## orthorhombic stannous sulfide in Pnma, #62
r2SCAN results
Frohlich binding (hole): 21 meV
Frohlich binding (electron): 15 meV